Simulation summary

Crystal  Space group  Theory  Result
trigonal Al2PAs  P-3m1, No. 164  GFN1-xTB (tight binding)  unit cell volume 272.7 Å³; number of atoms in the cell 16
monoclinic ZrNb3Si4  Pm, No. 6  RPBE  volume of the unit cell 130.4 Å³; number of formula units Z 1
rhombohedral In3AlO6  R3, No. 146  GGA-PBE  cell volume V (hexagonal axes) 365.0 Å³; number of formula units Z 3
rhombohedral Lu2SbTe  R3m, No. 160  r²SCAN  unit cell volume (hexagonal axes, Z = 3) 337.1 Å³
triclinic CrO(PO4)  P-1, No. 2  r2SCAN+U  unit-cell volume 330.7 Å³; number of atoms in the cell 28
PbHfSi3O9  P-6c2  r²SCAN  unit cell volume (Z = 2) 382.2 Å³
triclinic Zr8OsRu  P-1, No. 2  PET-OMAD-S (machine-learned potential)  volume of the conventional unit cell 200.2 Å³; number of atoms in the cell 10; volume per atom 20.02 Å³
tetragonal ScRh2Sn  P4/mmm, No. 123  r2SCAN+rVV10  unit cell volume (Z = 1) 65.25 Å³